Simulation summary

* TiNi6P4 in P-6m2: r²SCAN density of states within about 0.4 eV of the Fermi level 0.598 states/eV per atom
* Hf<sub>4</sub>ON (10-1) in P2<sub>1</sub>/c, monoclinic: r²SCAN+rVV10 work function 4.0 eV
* Ga<sub>4</sub>RhSr in Pmma, orthorhombic: r²SCAN elastic constant (C44) 52.9 GPa, elastic constant (C55) 23.4 GPa, elastic constant (C66) 60.1 GPa
* TmCaCsBr<sub>6</sub> in P312, trigonal: r²SCAN+rVV10 shifted to the HSE06 gap refractive index at long wavelengths 1.69, electronic permittivity 2.85, refractive index at 589 nm 1.72, birefringence at long wavelengths 0.003, birefringence at 589 nm 0.004, Abbe number 34
* In<sub>2</sub>CuAgS<sub>4</sub> in I-4, tetragonal: r²SCAN highest polar longitudinal frequency 340 cm-1
* Y2S3 in Pnma, at 600 K: r²SCAN median free path (heat carriers) 9.6 nm, median speed (heat carriers) 2.8 km/s, median lifetime (heat carriers) 2.8 ps
* AgScTe2 in R3m: r²SCAN+rVV10 and r²SCAN electron Frohlich coupling 0.655, electron polaron binding 17 meV, electron polaron mass 0.65 m_e, hole Frohlich coupling 0.445, hole polaron binding 12 meV, hole polaron mass 0.35 m_e
* SnMn<sub>2</sub>PbO<sub>8</sub> in Cmmm, orthorhombic: r²SCAN+U sizes of spin moments (with spin-orbit coupling, Mn) 2.67 μB
* ordered Sn<sub>0.5</sub>Ge<sub>0.5</sub> in R-3m, rhombohedral, at 2 GPa: r²SCAN density of states within about 0.2 eV of the Fermi level 0.132 states/eV per atom
* GaMnCuS<sub>4</sub> in P4<sub>1</sub>22, tetragonal: HSE06 calculated band gap 0.7 eV
* Sn<sub>2</sub>KBr<sub>6</sub> in C2/m, monoclinic: r²SCAN+rVV10 calculated layer band gap 0.00 eV
* In<sub>8</sub>Ni<sub>3</sub>La<sub>3</sub> in C2/m, monoclinic: r²SCAN mean Bader charge (La) 1.35 e, mean Bader charge (Ni) -0.60 e, mean Bader charge (In) -0.28 e